Computed values

r2SCAN meta-GGA predicts that BaCo<sub>2</sub>Cl<sub>6</sub> in P-31m, No. 162 has a cell volume of 231.6 Å³ and a number of atoms in the cell of 9. r2SCAN meta-GGA gives LaYTa<sub>2</sub>O<sub>8</sub> in P2, No. 3 a cell volume (12 atoms) of 156.9 Å³ and a volume per atom of 13.08 Å³. r2SCAN meta-GGA predicts that Ba3SiS3O2 in Cmm2 has a cell volume (18 atoms) of 461.6 Å³. PET-OMat-S (machine-learned potential) predicts that WRu<sub>3</sub>Al<sub>2</sub> in P4/mmm, No. 123 has a cell volume of 84.44 Å³ and a number of formula units Z of 1. PET-OMAD-S (machine-learned potential) gives In7As6Sb in I-4m2 a cell volume of 815.4 Å³ and a number of formula units Z of 2. SevenNet-0 (machine-learned potential) gives Ti<sub>2</sub>IrSi<sub>2</sub> in P4/mbm, No. 127 a cell volume of 147.7 Å³ and a number of atoms in the cell of 10. HSE06 hybrid DFT predicts that TaAlRu<sub>3</sub> in Cmcm, No. 63 has a cell volume of 285.5 Å³, a number of formula units Z of 4 and a volume per atom of 14.27 Å³. r2SCAN meta-GGA predicts that Ta<sub>2</sub>SiAs<sub>3</sub> in P-4m2, No. 115 has a cell volume of 100.5 Å³ and a number of atoms in the cell of 6. N12 predicts that CmPt<sub>2</sub> in Fd-3m, No. 227 has a cell volume of 451.0 Å³ and a number of atoms in the cell of 24. DFT (PBEsol) predicts that MnOsSi<sub>2</sub> in P2<sub>1</sub>, No. 4 has a cell volume (8 atoms) of 98.12 Å³. r2SCAN meta-GGA gives Bi<sub>2</sub>O<sub>2</sub>S in Pnnm, No. 58 a cell volume of 180.6 Å³ and a number of formula units Z of 2. r2SCAN meta-GGA predicts that LaTaN<sub>3</sub> in P2<sub>1</sub>/c, No. 14 has a cell volume of 273.4 Å³, a number of atoms in the cell of 20 and a volume per atom of 13.67 Å³. r2SCANh predicts that HoRh in Pm-3m has a cell volume (Z = 1) of 38.44 Å³. EAM (force field) gives PtCu<sub>3</sub> in Pm-3m, No. 221 a cell volume (Z = 1) of 47.20 Å³ and a volume per atom of 11.80 Å³. DFT (PBE) predicts that KCuInS<sub>3</sub> in Imm2, No. 44 has a cell volume of 266.5 Å³ and a number of formula units Z of 2. LAK predicts that Ca<sub>4</sub>Pt in Pm-3m, No. 221 has a cell volume of 186.5 Å³ and a number of formula units Z of 1. r2SCAN+rVV10 predicts that tetragonal mercury zinc beryllium telluride (HgZnBe₂Te₄) in P4̄m2, #115 has a cell volume of 213.5 Å³ and a number of formula units Z of 1. PET-OMAD-S (machine-learned potential) gives HfZrZn2Cu2Al2 in P-4m2 a cell volume (8 atoms) of 122.2 Å³ and a volume per atom of 15.27 Å³. HSE06 hybrid DFT predicts that ordered In<sub>0.125</sub>Al<sub>0.875</sub>N in Cm, No. 8 has a cell volume of 350.4 Å³ and a number of atoms in the cell of 32. PET-OMAD-S (machine-learned potential) gives Cd<sub>3</sub>STe<sub>2</sub> in I-4m2, No. 119 a cell volume of 369.6 Å³ and a number of atoms in the cell of 12. r2SCAN meta-GGA predicts that Cr<sub>3</sub>GaB<sub>4</sub> in Pmmm, No. 47 has a cell volume of 70.64 Å³ and a number of formula units Z of 1. WC gives KVN2 in I41/amd a cell volume of 278.3 Å³, a number of atoms in the cell of 16 and a volume per atom of 17.39 Å³. PET-OMat-S (machine-learned potential) predicts that Y4Ga3AlN8 in P3m1 has a cell volume of 237.6 Å³ and a number of atoms in the cell of 16. optB86b-vdW gives RbAgC<sub>2</sub> in P4/mmm, No. 123 a cell volume of 104.4 Å³ and a number of formula units Z of 1.